First-principles data

Ag₂₄As₇NO₃₂ in I23 by HSE → computed band-gap energy 1.30 eV
ordered Mg₀.₅Zn₀.₅Te in I4̄2d by HSE → computed band-gap energy 2.79 eV